crystal; symmetry; theory; result
C17H13NO3; P-1; r2SCAN+rVV10; theoretical least direct gap 1.92 eV
CoO3Y; Pnma; GW (G₀W₀@r2SCAN); "theoretical least direct gap 1.59 eV; quasiparticle weight at valence top 0.64; quasiparticle weight at conduction bottom 0.66; theoretical band gap with spin-orbit coupling 1.59 eV; theoretical least direct gap with spin-orbit coupling 1.59 eV"
Cu2ZnO3; Pmmn; HSE06; theoretical least direct gap 3.67 eV
Ag3(AsO4)2; P1; HSE06; theoretical least direct gap 1.83 eV